Calculated properties

* Rb$_5$PH$_2$ in P4/mmm: PET-MAD-S 1.6+D3(BJ) (machine-learned potential) cell volume V 293.7 Å³, number of formula units Z 1
* Ga2Al3N5 in R3m: rMS-RPBEl unit cell volume (hexagonal axes, 30 atoms) 330.0 Å³, volume per atom 11.00 Å³
* MnIr$_4$Ga$_3$ in Im-3m: r2SCAN meta-GGA volume of the unit cell (Z = 2) 221.3 Å³
* ZrPtSn in P-62m: HSE06 hybrid DFT cell volume 177.5 Å³, number of formula units Z 3
* CaZn$_2$Al in Cmcm: r2SCAN meta-GGA cell volume V 309.4 Å³, number of atoms in the cell 16
* BaThV$_2$O$_6$ in P2$_1$/m: r2SCAN+U volume of the unit cell (20 atoms) 249.6 Å³
* BaMgCu2 in R-3m: DFT-LDA cell volume (hexagonal axes) 275.0 Å³, number of formula units Z 3
* V$_3$Mn$_6$AlSi$_2$ in Immm: r2SCAN meta-GGA unit cell volume 320.4 Å³, number of formula units Z 2, volume per atom 13.35 Å³
* InAlS$_3$ in C2/m: r2SCAN+D3(BJ) volume of the unit cell (20 atoms) 462.9 Å³
* Na$_4$Mg$_2$Sn$_6$B$_9$N$_9$Se$_{16}$ in P-6m2: r2SCAN+rVV10 volume of the conventional unit cell (46 atoms) 906.7 Å³, volume per atom 19.71 Å³
* HfPt$_2$SSe$_5$ in P3m1: r2SCAN+D3(BJ) cell volume 198.9 Å³, number of formula units Z 1
* AgPd2Te6 in C2/m: r2SCAN+rVV10 volume of the conventional unit cell (18 atoms) 499.5 Å³
* Ac3Zn2CoO9 in P-3m1: r2SCAN+U unit cell volume 183.5 Å³, number of formula units Z 1
* ZrTiSi$_2$ in Cmmm: DFT (PBE) unit cell volume 131.1 Å³, number of formula units Z 2
* β-cristobalite-type GeO$_2$ in I-42d: PET-MAD-S 1.6 (machine-learned potential) cell volume V 191.5 Å³, number of formula units Z 4, volume per atom 15.95 Å³
* NaCl-type LaS: DFT (PBEsol) unit-cell volume (8 atoms) 195.4 Å³
* CaMgAl in Imma: r2SCAN meta-GGA volume of the conventional unit cell 290.4 Å³, number of formula units Z 4
* Zr2PbO2 in I4/mmm: r2SCAN+rVV10 volume of the unit cell (Z = 2) 161.5 Å³, volume per atom 16.15 Å³
* As$_3$P in R3: r2SCAN meta-GGA unit cell volume (hexagonal axes, 12 atoms) 278.0 Å³
* NbAl$_5$ in Amm2: DFT-LDA unit-cell volume 190.8 Å³, number of formula units Z 2, volume per atom 15.90 Å³
* SrTiO$_3$ in Amm2: DFT (PBE) volume of the conventional unit cell (Z = 2) 123.1 Å³, volume per atom 12.31 Å³
* Ta7Fe6 in R-3m: r2SCAN+rVV10 volume of the conventional unit cell (hexagonal axes, 39 atoms) 571.7 Å³
* wurtzite AlSb: r2SCAN meta-GGA volume of the unit cell (4 atoms) 117.9 Å³
* ZrPt$_2$S$_2$Se$_4$ in Cm: HSE06+D3 unit-cell volume 395.4 Å³, number of atoms in the cell 18, volume per atom 21.97 Å³
* α-SrCr$_2$O$_4$: r2SCAN meta-GGA unit-cell volume 349.7 Å³, number of formula units Z 4, volume per atom 12.49 Å³
* fcc Sb: DFT (PBE) conventional cell volume 109.6 Å³, number of atoms in the cell 4
* La$_2$AuGe in Fm-3m: r2SCAN meta-GGA unit cell volume (Z = 4) 429.8 Å³
* half-Heusler ZrNiSn in F-43m: PET-OMAD-S (machine-learned potential) volume of the unit cell (12 atoms) 223.4 Å³
* LiRaGaF$_6$ in P312: r2SCAN meta-GGA cell volume (9 atoms) 136.0 Å³
* LiBeZrAu in F-43m: DFT (PBEsol) unit cell volume 239.6 Å³, number of formula units Z 4
* Hf$_2$Al in P6$_3$/mmc: revTPSS cell volume V (Z = 2) 116.0 Å³, volume per atom 19.33 Å³
* Sn$_2$Si$_5$C in I-4: r2SCAN meta-GGA conventional cell volume 317.6 Å³, number of formula units Z 2, volume per atom 19.85 Å³